Simulation summary

Al1 Hf1 Ni1 Ru1 (F-43m, cubic); DFT (r2SCAN); volume of the conventional unit cell 233.3 Å³; number of formula units Z 4
TiAlN (P31m); MACE-MPA-0 (machine-learned potential); conventional cell volume (9 atoms) 103.7 Å³
La9 Ni5 O19 (P4/mmm, tetragonal); DFT (r2SCAN); volume of the unit cell (Z = 1) 430.3 Å³; volume per atom 13.04 Å³
Rb1 Sb2 Tl1 Zn2 (P-3m1, trigonal); DFT (r2SCAN); cell volume V 188.2 Å³; number of atoms in the cell 6
Cs7Fe4F15 (P21/c); r²SCAN+U; cell volume V (52 atoms) 1028 Å³
Nb2Cr3Mo4 (P-3m1); MACE-MPA-0 (machine-learned potential); unit cell volume (Z = 1) 135.0 Å³
Cd1 O2 Pd1 (Pmna, orthorhombic); DFT (r2SCAN); cell volume V (8 atoms) 112.2 Å³
SrMoO4 (P21/m); hybrid DFT (HSE06); volume of the conventional unit cell 187.7 Å³; number of atoms in the cell 12; volume per atom 15.64 Å³
As2 Mn1 (Pnnm, orthorhombic); DFT (r2SCAN); cell volume (Z = 2) 111.2 Å³; volume per atom 18.54 Å³
B2 Ba3 O6 (R-3c, rhombohedral); DFT (r2SCAN); unit cell volume (hexagonal axes) 1061 Å³; number of formula units Z 6
Fe1 Ga1 Ir2 (Fm-3m, cubic); DFT (PBE); conventional cell volume 223.2 Å³; number of formula units Z 4
Cs2AgSbCl6 double perovskite; MS2; unit cell volume 1231 Å³; number of formula units Z 4